HSE06 hybrid DFT run on Ca2Ta(PO4)3 [Fddd, orthorhombic] finished: computed electronic band gap = 4.80 eV
TASK run on anhydrite (CaSO4) [Cmcm, orthorhombic], +0.8% strain applied along the [100] axis finished: computed electronic band gap = 8.85 eV
HSE06 hybrid DFT run on Cs2IrTe3O12 [C2/m, monoclinic] finished: computed electronic band gap = 1.29 eV
HSE06 hybrid DFT run on Ti2Cu3 [P4/nmm, tetragonal], +1.12% [100]/[001] shear strain finished: computed electronic band gap = 0.00 eV
HSE06 hybrid DFT run on Ag2NaNbSe4 [I-42m, tetragonal], using the K2NaNbSe4 cell parameters finished: computed electronic band gap = 1.05 eV
HSE12s run on B31 NiSi (remark: doubtful: it relaxed to a cell whose proportions differ from the given one's by over 8%) finished: computed electronic band gap = 0.00 eV [experimental value: band gap 0 eV (metallic, no gap)]
HSE12s run on Ti4NbGe3 [I4/mcm, tetragonal] finished: computed electronic band gap = 0.00 eV
GW (G0W0@r2SCAN) run on Ba2Sr2BiSbO [I4mm, tetragonal] finished: computed electronic band gap = 1.42 eV
M06-SX run on MgHg5Te6 [P3m1, trigonal], +0.5% strain applied along the [11-20] axis finished: computed electronic band gap = 0.39 eV
r2SCAN meta-GGA run on SrMgCu2Ga2 [P-3m1], on the lattice of SrMgAu2Ga2 finished: computed electronic band gap = 0.00 eV
r2SCAN+rVV10 run on Ba2RhCu [P63/mmc, hexagonal] finished: computed electronic band gap = 0.00 eV
r2SCAN+rVV10 run on C14H16N4S2Si [P-1, triclinic] finished: computed electronic band gap = 2.64 eV